C₁₂LiZn (space group P6/mmm) by PET-MAD-S 1.6 (machine-learned potential) => unit-cell volume (14 atoms) 174.2 Å³
CoGaMn (space group I4mm) by r²SCAN => unit-cell volume 76.80 Å³, number of atoms in the cell 6
InRh₂Sn₃ (space group Cmmm) by r²SCAN => unit-cell volume (Z = 4) 473.0 Å³, volume per atom 19.71 Å³
Bi4Te2S (space group R-3m) by rVV10 => unit-cell volume (hexagonal axes, 21 atoms) 712.9 Å³
Cu2HgSnTe4 (space group I-42m) by SOGGA => unit-cell volume (16 atoms) 465.8 Å³
bertrandite Be₄H₂O₉Si₂ by revTPSS => unit-cell volume (Z = 4) 618.1 Å³
ilmenite-type calcium stannate by r²SCAN+rVV10 => unit-cell volume (hexagonal axes) 397.5 Å³, number of formula units Z 6, volume per atom 13.25 Å³
Mg₂PtSnSr (space group Fmm2) by HSE06 => unit-cell volume 498.6 Å³, number of formula units Z 4
SnPbTi2O6 (space group I4mm) by LDA (remark: doubtful: it relaxed to a cell whose proportions differ from the given one's by over 8%) => unit-cell volume 243.6 Å³, number of atoms in the cell 20
calcium metaantimonate (CaSb₂O₆) (space group C2/m) by optPBE-vdW => unit-cell volume 261.0 Å³, number of atoms in the cell 18
PtSe (space group R3̄m) by optPBE-vdW => unit-cell volume (hexagonal axes) 249.8 Å³, number of formula units Z 6
AuClO₁₂Ti₆ (space group C2/c) by HSE06 => unit-cell volume (80 atoms) 1521 Å³
BaBi₂CaZn (space group Cmc2₁) by MACE-MPA-0+D3(BJ) (machine-learned potential) => unit-cell volume 640.2 Å³, number of atoms in the cell 20, volume per atom 32.01 Å³
CoMg₅ (space group P4/mmm) by PBEsol => unit-cell volume 114.3 Å³, number of formula units Z 1
Li₂N₃ (space group C2/m) by PBE+D3(BJ) => unit-cell volume 175.4 Å³, number of atoms in the cell 20
Br₂FMo (space group Pmmn) by r²SCAN+rVV10 => unit-cell volume (16 atoms) 391.8 Å³
BiFO₆P₂ (space group P2₁/c) by r²SCAN+rVV10 => unit-cell volume 536.4 Å³, number of atoms in the cell 40, volume per atom 13.41 Å³
AgPdPtZn (space group Pmmm) by HSEsol => unit-cell volume 59.18 Å³, number of atoms in the cell 4
CaMgN₂Rh₂ (space group Fmmm) by r²SCAN => unit-cell volume 691.9 Å³, number of formula units Z 8, volume per atom 14.42 Å³
lead hydroxychloride (Pb(OH)Cl) (space group Pnma) by r²SCAN+rVV10 => unit-cell volume (16 atoms) 273.8 Å³
Ca₃Mn₂Ni₇ (space group R3̄m) by r²SCAN => unit-cell volume (hexagonal axes) 542.2 Å³, number of atoms in the cell 36
GaO₅ScSr₂ (space group Ima2) by HSE06 => unit-cell volume 509.4 Å³, number of atoms in the cell 36, volume per atom 14.15 Å³
CaPbSe₂ (space group P4/mmm) by PBE => unit-cell volume (4 atoms) 113.4 Å³
θ-tantalum nitride by LAK => unit-cell volume 22.13 Å³, number of formula units Z 1, volume per atom 11.06 Å³